DFT results

r2SCAN+rVV10 gives KSbSeS (space group P1) a calculated density of 3.79 g/cc and a cohesive energy of 3.20 eV per atom. r2SCAN gives Sc$_3$FeAl$_3$Si$_2$ (space group P$\bar{6}$2m) an elastic shear modulus of 88 GPa and an E-modulus of 207 GPa. LDA gives K$_2$Bi$_2$SnS$_6$ (space group P$\bar{3}$1m) a static relative permittivity of 23. r2SCAN+U predicts that Mn$_2$GeTcO$_6$ (space group R3) has a cell volume per atom of 11 Å³/atom.